First-principles data

Compound  Symmetry  System  Method  Remark  Result  experiment
interface between a-Hf0.8Si0.2O2 and 4H-SiC  -  -  r2SCAN with hybrid band edges  a learned potential made the glass  hole barrier height 2.206 eV  -
Sr(OH)2  Pnma, #62  -  revTPSS  -  ΔH_f -1.75 eV per atom  formation enthalpy -959 kJ/mol (298 K)
Tb2InGe2  P4/mbm, #127  -  r2SCAN meta-GGA  -  average interband ε₂ between 800 and 2500 nm 27  -
Zr(SO4)2  Pnma  electrons  HSE06+SOC  -  thermopower at 300 K for a doping level of 1e+18 cm⁻³ -671 uV/K; thermopower at 300 K for a doping level of 1e+19 cm⁻³ -472 uV/K; thermopower at 300 K for a doping level of 1e+20 cm⁻³ -275 uV/K; thermopower at 300 K for a doping level of 1e+21 cm⁻³ -88 uV/K  -
TaAuAl  P4/nmm, #129  -  PET-OMat-S (machine-learned potential)  -  mean atomic volume 17.4 Å^3/atom  -
SrSc2S4  Pnma, #62  -  HSE06 hybrid DFT  -  theoretical smallest direct gap 2.33 eV; theoretical E_gap with SO coupling 2.32 eV  -
Li2MoF6  P312, #149  under biaxial strain of -1% in the (0001) plane  WC  -  net magnetic moment μ 0.22 μB/atom  -
La2O3  R-3, #148  -  DFT (PBEsol)  -  ΔH_f -3.39 eV per atom  La2O3 (hexagonal, P-3m1): formation enthalpy -428.7 kcal/mol (298.15 K)